Simulation summary

## HfTaAlC (P-6m2)
r²SCAN results
total magnetization per formula unit: 0.00 μ_B

## Co<sub>2</sub>PtNi<sub>2</sub> (C2/m)
optB86b-vdW results
total magnetization per formula unit: 4.97 μ_B

## Mg3BN3 (P63/mmc)
r²SCAN results
total magnetization per formula unit: 0.00 μ_B

## RbCuCoTe2 (I-4m2)
WC results
remark: another spin order may be lower
total magnetization per formula unit: 2.40 μ_B